{"formula": "CsCl-type FeV", "xc": "DFT-PBEsol", "net moment [μB/formula unit]": 0.74}
{"formula": "rock salt EuTe", "sg": "Fm-3m, No. 225", "xc": "DFT-r2SCAN", "net moment [μB/formula unit]": 7.0}
{"formula": "Rb6Cu2O5 (rubidium copper oxide)", "sg": "Cm, No. 8", "xc": "DFT-r2SCAN", "net moment [μB/formula unit]": 2.00}
{"formula": "Ca2NiPtO6 (calcium nickel platinum oxide)", "sg": "C2/m, No. 12", "xc": "DFT-r2SCAN", "net moment [μB/formula unit]": 0.00}
{"formula": "FeMnS3 (iron manganese sulfide)", "sg": "P21/m, No. 11", "xc": "DFT-PBEsol", "remark": "other calculations of this phase find no net moment", "net moment [μB/formula unit]": 3.36}
{"formula": "MgPtH2", "sg": "R-3m", "xc": "DFT-r2SCAN", "net moment [μB/formula unit]": 0.00}
{"formula": "ScHf11N16", "sg": "P2", "xc": "r²SCANh", "net moment [μB/formula unit]": 0.00}
{"formula": "Ag7Tl3Te4", "sg": "Pm", "xc": "DFT-PBE", "net moment [μB/formula unit]": 0.00}